Compound	Symmetry	Method	Result
FrSbTeO6	Imma, No. 74	r²SCAN	unit cell volume (Z = 4) 541.1 Å³; volume per atom 15.03 Å³
CsNaOsO4	I-4	WC	unit cell volume (Z = 2) 319.0 Å³; volume per atom 22.78 Å³
RbSnCl2I	P-1, No. 2	MACE-MPA-0 (machine-learned potential)	unit cell volume 400.9 Å³; number of atoms in the cell 10
HfZn3	Fm-3m, No. 225	RPBE	unit cell volume (Z = 4) 268.6 Å³
GeCO2Cl	C2/m, No. 12	r2SCAN+rVV10	unit cell volume (20 atoms) 330.5 Å³
NiCoPuO6	P-31c	r2SCAN+U	unit cell volume (18 atoms) 192.8 Å³; volume per atom 10.71 Å³
Mg6S2Te3Se	Cm, No. 8	PBEsol	unit cell volume (24 atoms) 677.6 Å³; volume per atom 28.23 Å³
Nb3Cu	Cmmm, No. 65	SevenNet-0 (machine-learned potential)	unit cell volume (Z = 2) 136.8 Å³
Zr3Cu2NiGa3	P-62m, No. 189	r²SCAN	unit cell volume 143.5 Å³; number of formula units Z 1
MoReTe4	Pmmn	r2SCAN+rVV10	unit cell volume 312.1 Å³; number of formula units Z 2
Ti4ZrRh	P4/mmm, No. 123	HISS	unit cell volume 103.0 Å³; number of formula units Z 1
Ni3AuSn2	P63/mmc	r²SCAN	unit cell volume 198.0 Å³; number of atoms in the cell 12
Gd2Mn2O7	C2/m, No. 12	r²SCAN	unit cell volume (22 atoms) 322.5 Å³
WVC2	Pmm2	PET-MAD-S 1.6 (machine-learned potential)	unit cell volume 39.43 Å³; number of atoms in the cell 4
AuPSn2O6	Pmm2, No. 25	MACE-MPA-0 (machine-learned potential)	unit cell volume 135.3 Å³; number of formula units Z 1
Pb2Ge2SSeTe2	Pmm2, No. 25	SevenNet-l3i5 (machine-learned potential)	unit cell volume (8 atoms) 234.3 Å³